Simulation summary

With r2SCAN meta-GGA, we obtain for 121Sb Mössbauer spectroscopy of La5Pb3Sb [P63/mcm] an isomer shift against InSb (Sb) of 0.76 mm/s, a quadrupole coupling (Sb) of -2.73 mm/s, a field gradient Vzz (Sb) of 6.22 ×10²¹ V/m² and a field gradient's asymmetry (Sb) of 0.00.